Computed values

ruthenium germanide (RuGe$_{2}$) (C2/m, no. 12) | r²SCAN | modulus of rigidity (G) 99.1 GPa | Young's modulus E 244 GPa | ν 0.23 | theoretical density 8.50 g/cc | bulk modulus of elasticity 144 GPa | universal anisotropy index A^U 0.63